Simulation summary

formula  symmetry  functional  remark  calculated minimum direct band gap [eV]  calculated electronic band gap Eg with SOC included [eV]
Ba₂ErTaO₆  I4/m  HSE06  4f levels left out  5.07  4.96
K₃ScGe₂O₇  P6₃/mmc  HSE06  -  4.88  4.88